Calculated properties

r2SCAN+rVV10 gives In4HgTe2Se (space group P2/m, No. 10) a transport spin polarisation P_t (negative for minority spin) of 0.00 %, a root mean square Fermi velocity of 6.70 10⁵ m/s, a minimum plasma frequency over all directions of 3.76 eV, a ρ_0λ of 22.1 10⁻¹⁶ Ω m², a product of bulk resistivity and mean free path along the most favourable axis of 19.6 10⁻¹⁶ Ω m² and a ρ × λ (worst-case axis) of 23.9 10⁻¹⁶ Ω m². r2SCAN+rVV10 and r2SCAN predicts that S4I2O15 (space group P1, No. 1) has a frequency of the most intense IR-active phonon of 754 1/cm, an intensity of the strongest IR band of 1891 km/mol, a summed IR intensity ΣI_IR of 16051 km/mol and a highest polar longitudinal optical phonon frequency of 1448 1/cm. r2SCAN+U gives NiTlNaF6 (space group P-31c, No. 163) (at a temperature of 300 K) an upper cut-off frequency enclosing 50% of the integrated spectral thermal conductivity κ(ω) for 100 nm grains of 56 1/cm and an upper cut-off frequency enclosing 90% of the integrated spectral thermal conductivity κ(ω) for 100 nm grains of 172 1/cm. an optimally tuned hybrid (PBE-based) predicts that chalcopyrite copper indium sulfide has a tuned amount of Fock exchange in the short range of 25.7 % and a Wannier spread Ω of the orbital used for tuning of 3.54 Å². r2SCAN meta-GGA gives BaNbVO6 (space group P3) (at 300 K) a Λ_median of heat-carrying phonons of 12 nm, a median velocity of the phonons responsible for heat conduction of 2.6 km s⁻¹ and a median lifetime of heat-carrying phonons of 5.4 ps. r2SCAN meta-GGA predicts that Rb2CdPb (space group Cmcm) has an electron effective mass along c of 0.35 m_0, an electron effective mass along [100] of 0.52 m_0 and an electron mass parallel to the b-axis of 1.2 m_0. r2SCAN+rVV10 predicts that tetragonal ZnSnP2(100) on a tetragonal Si3Ge(110) [diamond structure (100)] substrate (remark: not checked against measurements) has a hole barrier from ZnSnP2 into Si3Ge of -0.64 eV and an electron barrier from Si3Ge into ZnSnP2 of 0.19 eV. r2SCAN meta-GGA predicts that W3V2Nb2 (space group C2/m, No. 12) has a Drude plasma energy ħΩ_p of 5.78 eV, an rms band velocity at the Fermi level of 4.66 ×10⁵ m/s, a ρλ of 7.66 ×10⁻¹⁶ Ω m², a lowest plasma frequency ω_p of 4.81 eV, a maximum Drude plasma frequency of 6.74 eV and a product of bulk resistivity and mean free path (ρ_0λ) along the optimal axis of 5.64 ×10⁻¹⁶ Ω m². r2SCAN meta-GGA gives CrW4 (space group I4/m, No. 87) an interband part of Im ε(ω) at a photon energy of 3 eV of 22 and an interband part of Im ε(ω) at a photon energy of 5 eV of 21. r2SCAN meta-GGA gives γ-SnCu3 (space group Fm-3m, No. 225) a Re(ε) at 633 nm of 4.3 and an imaginary part of the dielectric function at 633 nm of 27. HSE06 hybrid DFT gives the point defect Mn_La in La4N2Se3 (space group C2/c, No. 15) (8f (0.16, 0.42, 0.57)) a (+2/+1) double donor level above the valence band of 0.24 eV, a (+2/+1) double donor level below the conduction band of 2.15 eV, a (+1/0) donor level above the valence band of 0.55 eV, a (+1/0) donor level below the conduction band of 1.84 eV, a (0/−1) acceptor level above the valence band of 0.83 eV and a (0/−1) acceptor level below the conduction band of 1.56 eV. r2SCAN meta-GGA predicts that Zr4CSb2As (space group P-3m1) has a CIE 1976 lightness of 77, a CIE a* of 2, a CIE b* of 6 and a CIELAB chroma C* of 6. r2SCAN+rVV10 with HSE06 band edges gives Fm-3m LiCl(100) on I-42d CuGaS2(110) a hole barrier from LiCl into CuGaS2 of -2.69 eV and an electron barrier from CuGaS2 into LiCl of 3.02 eV. r2SCAN shifted to the HSE06 gap gives Sn2RuNiNb2 (space group I-42d, No. 122) a calculated optical absorption onset relative to E_g of 0.53 eV, a photon energy at which the direct absorption coefficient reaches 10 μm⁻¹ of 1.59 eV, an α_direct at λ = 589 nm of 66 per μm and a maximum theoretical PV efficiency for a 0.5-micrometer-thick absorber (direct absorption only) of 12.1 %. r2SCAN meta-GGA predicts that Al7P2As3Bi2 (space group R3m) (+1.6% biaxial strain in the (0001) plane) has a strain energy per atom of 5.459 meV atom⁻¹ and a mean in-plane stress (negative in compression) of 2.229 GPa. r2SCAN with HSE06 band edges predicts that the point defect Ba_i in GaBaF5 (space group P212121, No. 19) (remark: further charges may be stable) has a (+2/0) transition level above the valence band of 6.67 eV and a (+2/0) transition level below the conduction band of 1.87 eV. r2SCAN meta-GGA gives Zr2Mg3Sc2 (space group Cmmm, No. 65) a volume of 23.5 A^3/atom. r2SCAN+rVV10 gives C9H18N2O3S (space group P21, No. 4) a valence-band separation E_v1 − E_v2 of 0.00 eV. r2SCAN with HSE06 band edges predicts that the point defect S_In in calcium indium sulfide (space group Cccm, No. 66) (remark: further charges may be stable) has a number of singly occupied orbitals in the +1 charge state of 0.00, a number of singly occupied orbitals in the 0 charge state of 1 and a number of singly occupied orbitals in the -1 charge state of 0.00. r2SCAN + SOC predicts that holes in ThTa2O7 (space group C2/m) has a thermoelectric power (TEP) at 300 K with doping of 1e+18 per cubic centimetre of 632 uV/K, a thermoelectric power (TEP) at 300 K with doping of 1e+19 per cubic centimetre of 435 uV/K, a thermoelectric power (TEP) at 300 K with doping of 1e+20 per cubic centimetre of 244 uV/K and a thermoelectric power (TEP) at 300 K with doping of 1e+21 per cubic centimetre of 80 uV/K. r2SCAN meta-GGA gives the (01-12) surface of Fe7Ni2 (space group P-3m1) an E_surf of 2.45 J/m^2. r2SCAN meta-GGA gives InSrBa (space group C2/m, No. 12) a volume of 48.0 A^3/atom. r2SCAN+U predicts that Ti11SrO20 (space group P-1, No. 2) has an electron effective mass m* of 12.00 m_0. MS0 predicts that Au2Ir3 (space group R-3m, No. 166) (remark: doubtful: it includes the strain energy of another functional's geometry) has a formation energy from the elements of 0.32 eV atom⁻¹.